| Crystal | Space group | Case | Theory | Remark | Result |
|---|---|---|---|---|---|
| monoclinic SnPO$_{3}$F | #14 | electron trapped by its own lattice distortion | r2SCAN+rVV10 | - | E$_{trap}$ 0.50 eV; depth of the level below the bottom of the conduction band 2.06 eV; lattice distortion energy 1.56 eV |
| rhombohedral Sr$_{2}$O(CN$_{2}$) | #166 | self-trapped hole (STH) | r2SCAN | - | E$_{trap}$ 0.50 eV; E$_{t}$ − E$_{v}$ 1.28 eV; lattice distortion energy 0.78 eV; hopping energy barrier E$_{hop}$ 0.13 eV |
| Sc2GeTe4 | C2/m | self-trapped hole | r2SCAN+rVV10 | no self-trapped carrier was found | E$_{trap}$ 0.00 eV |
| monoclinic Sr$_{5}$Ge$_{2}$N$_{6}$ | #15 | self-trapped hole (STH) | r2SCAN | - | E$_{trap}$ 0.21 eV; E$_{t}$ − E$_{v}$ 0.76 eV; lattice distortion energy 0.55 eV; hopping energy barrier E$_{hop}$ 0.06 eV |
| orthorhombic Ta$_{2}$Pd$_{3}$Se$_{8}$ | #55 | self-trapped hole (STH) | r2SCAN | no self-trapped carrier was found | E$_{trap}$ 0.00 eV |
| monoclinic MgP$_{4}$ | #14 | electron trapped by its own lattice distortion | r2SCAN | no self-trapped carrier was found | E$_{trap}$ 0.00 eV |
| cubic Zn$_{4}$P$_{6}$N$_{12}$S | #217 | electron trapped by its own lattice distortion | r2SCAN | - | E$_{trap}$ 0.12 eV; depth of the level below the bottom of the conduction band 1.64 eV; lattice distortion energy 1.52 eV |
| rhombohedral CdGa$_{4}$As$_{4}$S | #160 | electron trapped by its own lattice distortion | r2SCAN | no self-trapped carrier was found | E$_{trap}$ 0.00 eV |
| monoclinic Ba$_{2}$GeO$_{4}$ | #14 | electron trapped by its own lattice distortion | r2SCAN | - | E$_{trap}$ 0.62 eV; depth of the level below the bottom of the conduction band 2.88 eV; lattice distortion energy 2.26 eV; hopping energy barrier E$_{hop}$ 0.62 eV |
| orthorhombic MgTe$_{2}$O$_{5}$ | #60 | electron trapped by its own lattice distortion | r2SCAN | - | E$_{trap}$ 0.65 eV; depth of the level below the bottom of the conduction band 2.32 eV; lattice distortion energy 1.67 eV |
| monoclinic Ag$_{2}$CdSiTe$_{2}$Se$_{2}$ | #5 | self-trapped hole (STH) | r2SCAN+rVV10 | no self-trapped carrier was found | E$_{trap}$ 0.00 eV |
| ErMoO4Cl | C2/m | self-trapped hole | r2SCAN | - | E$_{trap}$ 0.87 eV; E$_{t}$ − E$_{v}$ 2.20 eV; lattice distortion energy 1.33 eV |
| monoclinic RbTaO$_{3}$ | - | self-trapped hole (STH) | r2SCAN | - | E$_{trap}$ 0.85 eV; E$_{t}$ − E$_{v}$ 2.12 eV; lattice distortion energy 1.27 eV; hopping energy barrier E$_{hop}$ 0.43 eV |
| ZnSiAsP | Cc | self-trapped hole | r2SCAN | no self-trapped carrier was found | E$_{trap}$ 0.00 eV |
| rhombohedral Te | #148 | self-trapped hole (STH) | r2SCAN+rVV10 | no self-trapped carrier was found | E$_{trap}$ 0.00 eV |
| triclinic SbOF$_{3}$ | #2 | self-trapped hole (STH) | r2SCAN+rVV10 | - | E$_{trap}$ 1.46 eV; E$_{t}$ − E$_{v}$ 3.18 eV; lattice distortion energy 1.72 eV; hopping energy barrier E$_{hop}$ 0.61 eV |
| orthorhombic RbKS | #62 | electron trapped by its own lattice distortion | r2SCAN+rVV10 | no self-trapped carrier was found | E$_{trap}$ 0.00 eV |
| orthorhombic Ag$_{2}$(NO$_{3}$)Br | #62 | electron trapped by its own lattice distortion | r2SCAN | By its imaginary polar vibration the perfect crystal would distort at 0 K, and these numbers are for the undistorted form | E$_{trap}$ 0.47 eV; depth of the level below the bottom of the conduction band 1.54 eV; lattice distortion energy 1.07 eV |
| orthorhombic AgHg$_{2}$BS$_{4}$ | #31 | self-trapped hole (STH) | r2SCAN | no self-trapped carrier was found | E$_{trap}$ 0.00 eV |
| monoclinic AgInW$_{2}$O$_{8}$ | #13 | electron trapped by its own lattice distortion | r2SCAN | - | E$_{trap}$ 0.41 eV; depth of the level below the bottom of the conduction band 1.10 eV; lattice distortion energy 0.69 eV; hopping energy barrier E$_{hop}$ 0.08 eV |
| cubic ZrOS | #198 | electron trapped by its own lattice distortion | r2SCAN | no self-trapped carrier was found | E$_{trap}$ 0.00 eV |
| BiCu3S3 | P212121 | self-trapped hole | r2SCAN | no self-trapped carrier was found | E$_{trap}$ 0.00 eV |
| huntite-type NdGa$_{3}$(BO$_{3}$)$_{4}$ | - | self-trapped hole (STH) | r2SCAN | - | E$_{trap}$ 0.93 eV; E$_{t}$ − E$_{v}$ 2.41 eV; lattice distortion energy 1.48 eV; hopping energy barrier E$_{hop}$ 0.39 eV |